Calculations on U3O8 in Cmmm with r²SCAN+U yield a largest atomic moment of 0.89 μB, a magnetisation of 0.00 T and a lead of parallel spins over the best other order of -12 meV per magnetic atom.
Calculations on SrCoSc₂S₆ in C2/m, monoclinic with r²SCAN yield a largest atomic moment of 1.71 μB, a magnetisation of 0.00 T and a lead of parallel spins over the best other order of -61 meV per magnetic atom.
Calculations on TiRuB₃ in R3̄m, rhombohedral with r²SCAN (remark: the magnetic order is undecided) yield a largest atomic moment of 0.60 μB, a magnetisation of 0.00 T, a size of the spin polarisation at Fermi level of 0.00 % and a lead of parallel spins over the best other order of -4 meV per magnetic atom.
With HSE06, we obtain for molybdenum oxytrichloride (MoOCl₃) in P4̄2₁m, tetragonal a largest atomic moment of 0.37 μB, a magnetisation of 0.00 T and a lead of parallel spins over the best other order of -1 meV per magnetic atom.
With r²SCAN+rVV10, we obtain for Ni4Bi2S in Cmcm (remark: the magnetic order is undecided) a largest atomic moment of 0.39 μB, a magnetisation of 0.00 T, a size of the spin polarisation at Fermi level of 0.00 % and a lead of parallel spins over the best other order of -4 meV per magnetic atom.
Calculations on ZrMnP₂S in Pbcm, orthorhombic with r²SCAN+rVV10 (remark: the magnetic order is undecided) yield a largest atomic moment of 3.07 μB, a magnetisation of 0.41 T, a size of the spin polarisation at Fermi level of 15 % and a lead of parallel spins over the best other order of 2 meV per magnetic atom.
Calculations on Zr2Co3Al in R-3m with r²SCAN yield a largest atomic moment of 1.54 μB, a magnetisation of 0.00 T, a size of the spin polarisation at Fermi level of 0.00 % and a lead of parallel spins over the best other order of -5 meV per magnetic atom.
Calculations on Nb₇V₈SiO₃₂ in P1, triclinic with r²SCAN+U (remark: the magnetic order is undecided) yield a largest atomic moment of 1.46 μB, a magnetisation of 0.16 T and a lead of parallel spins over the best other order of -6 meV per magnetic atom.
Calculations on copper(II) tantalate (CuTa₂O₆) in P2₁/c, monoclinic with r²SCAN+U yield a largest atomic moment of 0.74 μB, a magnetisation of 0.00 T and a lead of parallel spins over the best other order of -2 meV per magnetic atom.
Calculations on Cr₂GeO₅ in P4₁, tetragonal with r²SCAN+U yield a largest atomic moment of 2.34 μB, a magnetisation of 0.00 T and a lead of parallel spins over the best other order of -54 meV per magnetic atom.
Calculations on Sm₂Nb₂O₇ in R3m, rhombohedral with r²SCAN (remark: 4f moments left out; the magnetic order is undecided) yield a largest atomic moment of 0.30 μB and a magnetisation of 0.00 T.
With r²SCAN+U, we obtain for Ti3VO8 in C222 (remark: the magnetic order is undecided) a largest atomic moment of 0.78 μB, a magnetisation of 0.08 T and a lead of parallel spins over the best other order of 0.0 meV per magnetic atom.
Calculations on Mn₁₃Pd₇Si in Imm2, orthorhombic with r²SCAN (remark: the magnetic order is undecided) yield a largest atomic moment of 3.93 μB, a magnetisation of 0.15 T, a size of the spin polarisation at Fermi level of 1 % and a lead of parallel spins over the best other order of -249 meV per magnetic atom.
Calculations on Cr2CAs in P63/mmc with r²SCAN yield a largest atomic moment of 2.02 μB, a magnetisation of 0.00 T, a size of the spin polarisation at Fermi level of 0.00 % and a lead of parallel spins over the best other order of -147 meV per magnetic atom.
With r²SCAN, we obtain for CaMn₂Si₂ in I4/mmm, tetragonal a largest atomic moment of 3.47 μB, a magnetisation of 0.00 T, a size of the spin polarisation at Fermi level of 0.00 % and a lead of parallel spins over the best other order of -191 meV per magnetic atom.
Calculations on CaIrO₄ in P2/c, monoclinic with r²SCAN yield a largest atomic moment of 0.86 μB, a magnetisation of 0.00 T and a lead of parallel spins over the best other order of -225 meV per magnetic atom.